Crystal, Space group, Functional, Result
Co5Ni7, Cmmm, DFT (r2SCAN), net magnetic moment μ 1.19 μB/atom
Co2GeS4, I-4, DFT (r2SCAN), theoretical density 3.82 g/cc; formation energy ΔEcp relative to the most competing phases 34 meV per atom; cohesive energy 4.04 eV atom⁻¹